## cubic Sr₃SnTe₄ in Pm3̄m
DFT (LDA) results
remark: doubtful: the cell and its end members may not have kept one structure
excess enthalpy over a mechanical mixture of Fm3̄m SnTe and Fm3̄m SrTe: 32.91 meV atom⁻¹